monoclinic Pb(SeO3)2 (P21/c, No. 14); the Bethe-Salpeter equation for an X-ray absorption spectrum (on r2SCAN's bands) (remark: at one of O's 3 sites); BSE absorption cross-section at the first O K-edge peak: 1.11 Mb